Calculations on a Cd substitutional on Ga paired with a Ga-site vacancy in wurtzite gallium(III) nitride with HSE (remark: Cd_Ga–v_Ga can rearrange into a lower defect) yield a net spin moment at charge -2 of 2 μB and a net spin moment at charge -3 of 1 μB.